Within r2SCAN, YGa deposited on H-terminated diamond(111) is found to have an interfacial energy γ of -0.16 J/m2.

Within r²SCAN+rVV10, Pb₂Rb₃Br₅Cl₂ (I4/mmm) is found to have a hull distance of 87 meV atom⁻¹, a cohesion energy of 3.12 eV/atom, a mass density of 3.95 g/cm³ and a heat of formation with spin-orbit effects included of -1.514 eV/atom.

MnTl₂Te₂ (R3̄m) was studied in HSE06+D3 (remark: the magnetic order is undecided), where its total magnetic moment per atom equals 0.00 μ_B/atom.

Au₃CoSc₄ (P4/mmm) was studied in r2SCAN, where its compression modulus equals 113 GPa.